PBEsol predicts that ordered ZnS0.25Se0.25Te0.5 in P3m1 has a lowest zone-center optical phonon frequency (negative if imaginary) of 34.44 1/cm.
PBEsol predicts that Ta2SiC in Imm2 (constrained to the W2SiC lattice) has a lowest zone-center optical phonon frequency (negative if imaginary) of 117.3 1/cm.
r2SCAN predicts that Ba2ScBiO6 in R-3 (remark: doubtful) has a lowest zone-center optical phonon frequency (negative if imaginary) of 34.36 1/cm, an average electronic part of the relative permittivity of 4.638 and a long-wavelength refractive index n_∞ averaged over polarisation directions of 2.154.
PBEsol predicts that Cs4TlI4Cl in I4 (-0.8% axial strain in the [100] direction) has a lowest zone-center optical phonon frequency (negative if imaginary) of 22.40 1/cm.
rVV10 predicts that Sb6S2Se2Te5 in C2/m has a lowest zone-center optical phonon frequency (negative if imaginary) of -27.83 1/cm.
r2SCAN predicts that Cd3Ag in Cmmm has a lowest zone-center optical phonon frequency (negative if imaginary) of 53.79 1/cm.
HSE06 predicts that CdGaAlSSe3 in P1 (-1% biaxial strain in the (001) plane) has a lowest zone-center optical phonon frequency (negative if imaginary) of 66.77 1/cm.
HSE06 predicts that CeSnO4 in P4/mmm ((001)-plane biaxial strain: -4.5%, cell clamped out of plane) has a lowest zone-center optical phonon frequency (negative if imaginary) of -282.1 1/cm.
PET-OMat-S (machine-learned potential) gives Zr6IrPd in I4/mmm a lowest zone-center optical phonon frequency (negative if imaginary) of 59.94 1/cm.
PBEsol predicts that HgSb2Se2Cl2 in C2/m ((001)-plane biaxial strain: +2.4%, cell clamped out of plane) has a lowest zone-center optical phonon frequency (negative if imaginary) of 14.59 1/cm.
PET-OMat-S (machine-learned potential) predicts that Fe2NiPb in F-43m has a lowest zone-center optical phonon frequency (negative if imaginary) of 147.3 1/cm.
PBEsol predicts that SnAuAgIn in I-4m2 has a lowest zone-center optical phonon frequency (negative if imaginary) of 47.83 1/cm.
r2SCAN predicts that gallium tantalate in F-43m has a lowest zone-center optical phonon frequency (negative if imaginary) of 18.91 1/cm, an average electronic part of the relative permittivity of 2.248, a long-wavelength refractive index n_∞ averaged over polarisation directions of 1.499 and a birefringence n_∥ − n_⊥ relative to the optic axis of 0.000.
PBEsol predicts that TaTi3C2 in Pm has a lowest zone-center optical phonon frequency (negative if imaginary) of 164.6 1/cm, an electron-phonon coupling parameter of 0.478 and a mean free path of electrons at 300 K of 4.135 nm.
r2SCAN predicts that Mg3Zn3SeTe5 in P3m1 has a lowest zone-center optical phonon frequency (negative if imaginary) of 22.99 1/cm, a κ_l,avg (300 K) of 4.412 W/m·K, an in-plane (⊥ c) lattice thermal conductivity at 300 K of 4.847 W/m·K and an average lattice thermal conductivity of the isotopically pure crystal at 300 K of 4.521 W/m·K.
HISS gives arsenopyrite-type FeAsTe a lowest zone-center optical phonon frequency (negative if imaginary) of 110.4 1/cm.
HSE06+D3 gives Al2TeS4 in C2/m (on the lattice of Ga2TeS4) a lowest zone-center optical phonon frequency (negative if imaginary) of -37.00 1/cm.
WC predicts that MoZn4 in Im-3m has a lowest zone-center optical phonon frequency (negative if imaginary) of -92.69 1/cm.
PBEsol predicts that Li2AuAs in Cmcm has a lowest zone-center optical phonon frequency (negative if imaginary) of 37.51 1/cm.
rVV10 predicts that antimony(III) fluoride in Ama2 has a lowest zone-center optical phonon frequency (negative if imaginary) of 65.44 1/cm.
HSE06 predicts that WC-type molybdenum mononitride (under +2.25% shear between [1-100] and [11-20]) has a lowest zone-center optical phonon frequency (negative if imaginary) of 513.6 1/cm.
r2SCAN predicts that ordered ZrTe0.75Se0.25 in C2 has a lowest zone-center optical phonon frequency (negative if imaginary) of 93.67 1/cm.
PBEsol gives Sr2Bi2O7 in Imma (ε_biax = +0.5% in the (010) plane) a lowest zone-center optical phonon frequency (negative if imaginary) of 43.72 1/cm.
MACE-MPA-0 (machine-learned potential) gives TaNb5S6 in P-31m (ε_biax = +2% in the (0001) plane) a lowest zone-center optical phonon frequency (negative if imaginary) of -73.47 1/cm.